First-principles data

r2SCAN meta-GGA gives orthorhombic Y2Zn in No. 62 (remark: metallic, and in good metals electrons carry most of the heat) a Pugh ratio (K/G) of 1.73, a P-wave velocity VP of 4.30 km s⁻¹, a vt of 2.46 km s⁻¹, a mean sound velocity vm of 2.73 km s⁻¹, a TD of 275 K and a minimum lattice contribution to the thermal conductivity of 0.59 W/m·K.
r2SCAN+rVV10 predicts that monoclinic Cr3Nb5Se20 in No. 6 (remark: the magnetic order is undecided) has a max. atomic moment of 2.83 μB, a magnetization of 0.17 T, a modulus of the electron spin polarization P(EF) of 1 % and a ferromagnetic stabilization energy relative to the lowest competing magnetic order of 0.0 meV per magnetic atom.
r2SCAN+rVV10 predicts that hexagonal Hf(0001) deposited on cubic Ra(100), fit 3 has a work of separation of 1.34 J m-2, a shortest interatomic distance across the interface of 3.12 Å and a contact potential difference (CPD) of 2.26 eV.
r2SCAN+rVV10 gives CuTiSn2S5 in Cmc21 a single-crystal elastic constant C11 of 123 GPa, a single-crystal elastic constant C13 of 25.8 GPa, a single-crystal elastic constant C23 of 17.5 GPa and a single-crystal elastic constant C33 of 66.8 GPa.
HSE06 hybrid DFT predicts that monoclinic Rb5F6 in No. 12 has a computed energy gap of 0.0 eV.
r2SCAN meta-GGA gives cubic PtSnTe in No. 198 an electron effective mass for density of states calculations of 1.8 m₀, a Nc at 300 K of 6.1e+19 cm⁻³, an energy of the next conduction band above the lowest one of 0.00 eV, a valence-band hole effective mass of 0.23 m₀, a hole DOS mass mdh of 1.5 m₀ and an effective density of states for holes at T = 300 K of 4.4e+19 cm⁻³.
PBE0 predicts that orthorhombic Al2SnO5 in No. 63 has a formation enthalpy of -2.5 eV atom⁻¹.
r2SCAN+U gives neltnerite (CaMn6SiO12) a bulk modulus B0 of 181 GPa.